Calculations on tetragonal Hf4MoIr3 in I4/mmm with MS1 yield a volume of the unit cell of 272.9 Å³ and a number of atoms in the cell of 16.
With r2SCAN+rVV10, we obtain for orthorhombic Y2ZrN2S2 in Pnma a volume of the unit cell (28 atoms) of 522.8 Å³.